Cu2InAlSe2S2 (space group C2); DFT-r2SCAN; vibrational entropy S$_{vib}$ at T = 50 K: 35.2 J/(mol K); vibrational entropy S$_{vib}$ at T = 100 K: 96.8 J/(mol K); vibrational entropy S$_{vib}$ at T = 200 K: 196.0 J/(mol K); vibrational entropy S$_{vib}$ at T = 298 K: 266.4 J/(mol K); vibrational entropy S$_{vib}$ at T = 600 K: 399.2 J/(mol K); vibrational entropy S$_{vib}$ at T = 1000 K: 500.0 J/(mol K)
Rb$_3$SbS$_3$ (space group P2$_1$3); r2SCAN+rVV10; vibrational entropy S$_{vib}$ at T = 50 K: 62.3 J/(mol K); vibrational entropy S$_{vib}$ at T = 100 K: 137.2 J/(mol K); vibrational entropy S$_{vib}$ at T = 200 K: 238.7 J/(mol K); vibrational entropy S$_{vib}$ at T = 298 K: 303.8 J/(mol K); vibrational entropy S$_{vib}$ at T = 600 K: 422.8 J/(mol K); vibrational entropy S$_{vib}$ at T = 1000 K: 511.0 J/(mol K)
IrSiSe (space group P21/c); DFT-r2SCAN; vibrational entropy S$_{vib}$ at T = 50 K: 4.8 J/(mol K); vibrational entropy S$_{vib}$ at T = 100 K: 20.7 J/(mol K); vibrational entropy S$_{vib}$ at T = 200 K: 53.4 J/(mol K); vibrational entropy S$_{vib}$ at T = 298 K: 78.3 J/(mol K); vibrational entropy S$_{vib}$ at T = 600 K: 127.2 J/(mol K); vibrational entropy S$_{vib}$ at T = 1000 K: 164.7 J/(mol K)
GeOF$_2$ (space group Pnna); r2SCAN+rVV10; vibrational entropy S$_{vib}$ at T = 50 K: 14.0 J/(mol K); vibrational entropy S$_{vib}$ at T = 100 K: 34.8 J/(mol K); vibrational entropy S$_{vib}$ at T = 200 K: 70.4 J/(mol K); vibrational entropy S$_{vib}$ at T = 298 K: 98.0 J/(mol K); vibrational entropy S$_{vib}$ at T = 600 K: 156.4 J/(mol K); vibrational entropy S$_{vib}$ at T = 1000 K: 204.4 J/(mol K)
Sr$_3$Fe$_2$O$_4$Cl$_2$ (space group I4/mmm); r2SCAN+U; vibrational entropy S$_{vib}$ at T = 50 K: 22 J/(mol K); vibrational entropy S$_{vib}$ at T = 100 K: 89 J/(mol K); vibrational entropy S$_{vib}$ at T = 200 K: 213 J/(mol K); vibrational entropy S$_{vib}$ at T = 298 K: 305 J/(mol K); vibrational entropy S$_{vib}$ at T = 600 K: 484 J/(mol K); vibrational entropy S$_{vib}$ at T = 1000 K: 622 J/(mol K)
TaNiP (space group Pnma); DFT-r2SCAN; vibrational entropy S$_{vib}$ at T = 50 K: 5.4 J/(mol K); vibrational entropy S$_{vib}$ at T = 100 K: 22.8 J/(mol K); vibrational entropy S$_{vib}$ at T = 200 K: 56.7 J/(mol K); vibrational entropy S$_{vib}$ at T = 298 K: 81.9 J/(mol K); vibrational entropy S$_{vib}$ at T = 600 K: 130.8 J/(mol K); vibrational entropy S$_{vib}$ at T = 1000 K: 168.3 J/(mol K)
CaMg$_4$S$_5$ (space group C2/m); DFT-r2SCAN; vibrational entropy S$_{vib}$ at T = 50 K: 10 J/(mol K); vibrational entropy S$_{vib}$ at T = 100 K: 60 J/(mol K); vibrational entropy S$_{vib}$ at T = 200 K: 174 J/(mol K); vibrational entropy S$_{vib}$ at T = 298 K: 260 J/(mol K); vibrational entropy S$_{vib}$ at T = 600 K: 425 J/(mol K); vibrational entropy S$_{vib}$ at T = 1000 K: 550 J/(mol K)
YSc(AsO$_4$)$_2$ (space group I$\bar{4}$m2); DFT-r2SCAN; vibrational entropy S$_{vib}$ at T = 50 K: 10 J/(mol K); vibrational entropy S$_{vib}$ at T = 100 K: 49 J/(mol K); vibrational entropy S$_{vib}$ at T = 200 K: 142 J/(mol K); vibrational entropy S$_{vib}$ at T = 298 K: 220 J/(mol K); vibrational entropy S$_{vib}$ at T = 600 K: 392 J/(mol K); vibrational entropy S$_{vib}$ at T = 1000 K: 535 J/(mol K)
CoMn2Ti2S8 (space group C2/m); DFT-r2SCAN; vibrational entropy S$_{vib}$ at T = 50 K: 25 J/(mol K); vibrational entropy S$_{vib}$ at T = 100 K: 98 J/(mol K); vibrational entropy S$_{vib}$ at T = 200 K: 246 J/(mol K); vibrational entropy S$_{vib}$ at T = 298 K: 358 J/(mol K); vibrational entropy S$_{vib}$ at T = 600 K: 572 J/(mol K); vibrational entropy S$_{vib}$ at T = 1000 K: 736 J/(mol K)
YRh$_3$B$_2$ (space group P6/mmm); DFT-r2SCAN; vibrational entropy S$_{vib}$ at T = 50 K: 16.2 J/(mol K); vibrational entropy S$_{vib}$ at T = 100 K: 52.8 J/(mol K); vibrational entropy S$_{vib}$ at T = 200 K: 117.6 J/(mol K); vibrational entropy S$_{vib}$ at T = 298 K: 166.2 J/(mol K); vibrational entropy S$_{vib}$ at T = 600 K: 262.8 J/(mol K); vibrational entropy S$_{vib}$ at T = 1000 K: 337.2 J/(mol K)
NaBrO2·3H2O (space group No. 2); r2SCAN+rVV10; vibrational entropy S$_{vib}$ at T = 50 K: 29 J/(mol K); vibrational entropy S$_{vib}$ at T = 100 K: 75 J/(mol K); vibrational entropy S$_{vib}$ at T = 200 K: 159 J/(mol K); vibrational entropy S$_{vib}$ at T = 298 K: 225 J/(mol K); vibrational entropy S$_{vib}$ at T = 600 K: 372 J/(mol K); vibrational entropy S$_{vib}$ at T = 1000 K: 499 J/(mol K)
CuMg2V2O8 (space group P21/c); DFT-r2SCAN; vibrational entropy S$_{vib}$ at T = 50 K: 8 J/(mol K); vibrational entropy S$_{vib}$ at T = 100 K: 43 J/(mol K); vibrational entropy S$_{vib}$ at T = 200 K: 134 J/(mol K); vibrational entropy S$_{vib}$ at T = 298 K: 218 J/(mol K); vibrational entropy S$_{vib}$ at T = 600 K: 407 J/(mol K); vibrational entropy S$_{vib}$ at T = 1000 K: 562 J/(mol K)
KCu2NbS4 (space group Ama2); DFT-r2SCAN; vibrational entropy S$_{vib}$ at T = 50 K: 41.6 J/(mol K); vibrational entropy S$_{vib}$ at T = 100 K: 103.2 J/(mol K); vibrational entropy S$_{vib}$ at T = 200 K: 200.8 J/(mol K); vibrational entropy S$_{vib}$ at T = 298 K: 269.6 J/(mol K); vibrational entropy S$_{vib}$ at T = 600 K: 402.4 J/(mol K); vibrational entropy S$_{vib}$ at T = 1000 K: 502.4 J/(mol K)
SrCaZnP$_2$ (space group Cmc2$_1$); DFT-r2SCAN; vibrational entropy S$_{vib}$ at T = 50 K: 14.5 J/(mol K); vibrational entropy S$_{vib}$ at T = 100 K: 50.0 J/(mol K); vibrational entropy S$_{vib}$ at T = 200 K: 113.5 J/(mol K); vibrational entropy S$_{vib}$ at T = 298 K: 158.0 J/(mol K); vibrational entropy S$_{vib}$ at T = 600 K: 241.5 J/(mol K); vibrational entropy S$_{vib}$ at T = 1000 K: 304.5 J/(mol K)
Ba$_2$NiN$_2$ (space group I4/mmm); DFT-r2SCAN; vibrational entropy S$_{vib}$ at T = 50 K: 21.0 J/(mol K); vibrational entropy S$_{vib}$ at T = 100 K: 61.5 J/(mol K); vibrational entropy S$_{vib}$ at T = 200 K: 122.5 J/(mol K); vibrational entropy S$_{vib}$ at T = 298 K: 164.0 J/(mol K); vibrational entropy S$_{vib}$ at T = 600 K: 244.5 J/(mol K); vibrational entropy S$_{vib}$ at T = 1000 K: 306.5 J/(mol K)
P$_3$N$_3$Cl$_3$F$_3$ (space group Cmc2$_1$); r2SCAN+rVV10; vibrational entropy S$_{vib}$ at T = 50 K: 52 J/(mol K); vibrational entropy S$_{vib}$ at T = 100 K: 108 J/(mol K); vibrational entropy S$_{vib}$ at T = 200 K: 200 J/(mol K); vibrational entropy S$_{vib}$ at T = 298 K: 274 J/(mol K); vibrational entropy S$_{vib}$ at T = 600 K: 439 J/(mol K); vibrational entropy S$_{vib}$ at T = 1000 K: 578 J/(mol K)
UBr2Cl2 (space group C2/m); r2SCAN+rVV10; vibrational entropy S$_{vib}$ at T = 50 K: 45.0 J/(mol K); vibrational entropy S$_{vib}$ at T = 100 K: 96.5 J/(mol K); vibrational entropy S$_{vib}$ at T = 200 K: 169.0 J/(mol K); vibrational entropy S$_{vib}$ at T = 298 K: 215.5 J/(mol K); vibrational entropy S$_{vib}$ at T = 600 K: 300.5 J/(mol K); vibrational entropy S$_{vib}$ at T = 1000 K: 364.0 J/(mol K)
Ba$_3$MnS$_5$ (space group I4/mcm); r2SCAN+rVV10; vibrational entropy S$_{vib}$ at T = 50 K: 49.5 J/(mol K); vibrational entropy S$_{vib}$ at T = 100 K: 132.3 J/(mol K); vibrational entropy S$_{vib}$ at T = 200 K: 252.9 J/(mol K); vibrational entropy S$_{vib}$ at T = 298 K: 333.9 J/(mol K); vibrational entropy S$_{vib}$ at T = 600 K: 485.1 J/(mol K); vibrational entropy S$_{vib}$ at T = 1000 K: 598.5 J/(mol K)
LaAsO$_3$ (space group P2$_1$/m); DFT-r2SCAN; vibrational entropy S$_{vib}$ at T = 50 K: 10.5 J/(mol K); vibrational entropy S$_{vib}$ at T = 100 K: 35.5 J/(mol K); vibrational entropy S$_{vib}$ at T = 200 K: 82.0 J/(mol K); vibrational entropy S$_{vib}$ at T = 298 K: 119.0 J/(mol K); vibrational entropy S$_{vib}$ at T = 600 K: 195.5 J/(mol K); vibrational entropy S$_{vib}$ at T = 1000 K: 256.5 J/(mol K)
K$_4$GeO$_4$ (space group P$\bar{1}$); DFT-r2SCAN; vibrational entropy S$_{vib}$ at T = 50 K: 27.9 J/(mol K); vibrational entropy S$_{vib}$ at T = 100 K: 86.4 J/(mol K); vibrational entropy S$_{vib}$ at T = 200 K: 184.5 J/(mol K); vibrational entropy S$_{vib}$ at T = 298 K: 256.5 J/(mol K); vibrational entropy S$_{vib}$ at T = 600 K: 399.6 J/(mol K); vibrational entropy S$_{vib}$ at T = 1000 K: 510.3 J/(mol K)
ZnRhF6 (space group P-31c); DFT-r2SCAN; vibrational entropy S$_{vib}$ at T = 50 K: 14.4 J/(mol K); vibrational entropy S$_{vib}$ at T = 100 K: 52.0 J/(mol K); vibrational entropy S$_{vib}$ at T = 200 K: 129.6 J/(mol K); vibrational entropy S$_{vib}$ at T = 298 K: 191.2 J/(mol K); vibrational entropy S$_{vib}$ at T = 600 K: 316.8 J/(mol K); vibrational entropy S$_{vib}$ at T = 1000 K: 416.0 J/(mol K)
BaFe2Se3 (space group Pmc21); r2SCAN+rVV10; vibrational entropy S$_{vib}$ at T = 50 K: 39.6 J/(mol K); vibrational entropy S$_{vib}$ at T = 100 K: 96.6 J/(mol K); vibrational entropy S$_{vib}$ at T = 200 K: 180.6 J/(mol K); vibrational entropy S$_{vib}$ at T = 298 K: 235.8 J/(mol K); vibrational entropy S$_{vib}$ at T = 600 K: 337.8 J/(mol K); vibrational entropy S$_{vib}$ at T = 1000 K: 413.4 J/(mol K)
BiPt$_3$O$_8$ (space group P6$_3$mc); DFT-r2SCAN; vibrational entropy S$_{vib}$ at T = 50 K: 24 J/(mol K); vibrational entropy S$_{vib}$ at T = 100 K: 65 J/(mol K); vibrational entropy S$_{vib}$ at T = 200 K: 150 J/(mol K); vibrational entropy S$_{vib}$ at T = 298 K: 229 J/(mol K); vibrational entropy S$_{vib}$ at T = 600 K: 406 J/(mol K); vibrational entropy S$_{vib}$ at T = 1000 K: 551 J/(mol K)
ordered Hg$_{0.5}$Cd$_{0.5}$Se (space group P$\bar{4}$m2); r2SCAN+rVV10; vibrational entropy S$_{vib}$ at T = 50 K: 23.4 J/(mol K); vibrational entropy S$_{vib}$ at T = 100 K: 45.6 J/(mol K); vibrational entropy S$_{vib}$ at T = 200 K: 75.4 J/(mol K); vibrational entropy S$_{vib}$ at T = 298 K: 94.4 J/(mol K); vibrational entropy S$_{vib}$ at T = 600 K: 128.8 J/(mol K); vibrational entropy S$_{vib}$ at T = 1000 K: 154.2 J/(mol K)
MgPt5As (space group P4/mmm); DFT-r2SCAN; vibrational entropy S$_{vib}$ at T = 50 K: 33.6 J/(mol K); vibrational entropy S$_{vib}$ at T = 100 K: 99.4 J/(mol K); vibrational entropy S$_{vib}$ at T = 200 K: 197.4 J/(mol K); vibrational entropy S$_{vib}$ at T = 298 K: 262.5 J/(mol K); vibrational entropy S$_{vib}$ at T = 600 K: 381.5 J/(mol K); vibrational entropy S$_{vib}$ at T = 1000 K: 469.7 J/(mol K)
SrNi$_2$(PO$_4$)$_2$ (space group P$\bar{1}$); r2SCAN+U; vibrational entropy S$_{vib}$ at T = 50 K: 14 J/(mol K); vibrational entropy S$_{vib}$ at T = 100 K: 56 J/(mol K); vibrational entropy S$_{vib}$ at T = 200 K: 148 J/(mol K); vibrational entropy S$_{vib}$ at T = 298 K: 226 J/(mol K); vibrational entropy S$_{vib}$ at T = 600 K: 406 J/(mol K); vibrational entropy S$_{vib}$ at T = 1000 K: 558 J/(mol K)
AgNiGaF$_6$ (space group P$\bar{3}$1c); r2SCAN+U; vibrational entropy S$_{vib}$ at T = 50 K: 27.0 J/(mol K); vibrational entropy S$_{vib}$ at T = 100 K: 73.8 J/(mol K); vibrational entropy S$_{vib}$ at T = 200 K: 162.9 J/(mol K); vibrational entropy S$_{vib}$ at T = 298 K: 233.1 J/(mol K); vibrational entropy S$_{vib}$ at T = 600 K: 376.2 J/(mol K); vibrational entropy S$_{vib}$ at T = 1000 K: 487.8 J/(mol K)
Hf$_3$Ge (space group P4$_2$/n); DFT-r2SCAN; vibrational entropy S$_{vib}$ at T = 50 K: 20.0 J/(mol K); vibrational entropy S$_{vib}$ at T = 100 K: 60.0 J/(mol K); vibrational entropy S$_{vib}$ at T = 200 K: 118.4 J/(mol K); vibrational entropy S$_{vib}$ at T = 298 K: 156.0 J/(mol K); vibrational entropy S$_{vib}$ at T = 600 K: 224.4 J/(mol K); vibrational entropy S$_{vib}$ at T = 1000 K: 275.2 J/(mol K)
NaB$_3$H$_8$ (space group Pmn2$_1$); r2SCAN+rVV10; vibrational entropy S$_{vib}$ at T = 50 K: 11 J/(mol K); vibrational entropy S$_{vib}$ at T = 100 K: 37 J/(mol K); vibrational entropy S$_{vib}$ at T = 200 K: 85 J/(mol K); vibrational entropy S$_{vib}$ at T = 298 K: 125 J/(mol K); vibrational entropy S$_{vib}$ at T = 600 K: 230 J/(mol K); vibrational entropy S$_{vib}$ at T = 1000 K: 338 J/(mol K)
HfNF (space group P2$_1$/c); DFT-r2SCAN; vibrational entropy S$_{vib}$ at T = 50 K: 4.5 J/(mol K); vibrational entropy S$_{vib}$ at T = 100 K: 17.4 J/(mol K); vibrational entropy S$_{vib}$ at T = 200 K: 43.5 J/(mol K); vibrational entropy S$_{vib}$ at T = 298 K: 64.8 J/(mol K); vibrational entropy S$_{vib}$ at T = 600 K: 110.1 J/(mol K); vibrational entropy S$_{vib}$ at T = 1000 K: 146.7 J/(mol K)
KNO$_3$ phase IV (space group Pnma); DFT-r2SCAN; vibrational entropy S$_{vib}$ at T = 50 K: 20.0 J/(mol K); vibrational entropy S$_{vib}$ at T = 100 K: 53.5 J/(mol K); vibrational entropy S$_{vib}$ at T = 200 K: 100.5 J/(mol K); vibrational entropy S$_{vib}$ at T = 298 K: 131.5 J/(mol K); vibrational entropy S$_{vib}$ at T = 600 K: 198.0 J/(mol K); vibrational entropy S$_{vib}$ at T = 1000 K: 254.5 J/(mol K); vs measured: standard entropy 133 J/(mol K) (orthorhombic)
CaNiPt$_3$O$_8$ (space group R$\bar{3}$m); r2SCAN+U; vibrational entropy S$_{vib}$ at T = 50 K: 17 J/(mol K); vibrational entropy S$_{vib}$ at T = 100 K: 57 J/(mol K); vibrational entropy S$_{vib}$ at T = 200 K: 147 J/(mol K); vibrational entropy S$_{vib}$ at T = 298 K: 231 J/(mol K); vibrational entropy S$_{vib}$ at T = 600 K: 422 J/(mol K); vibrational entropy S$_{vib}$ at T = 1000 K: 578 J/(mol K)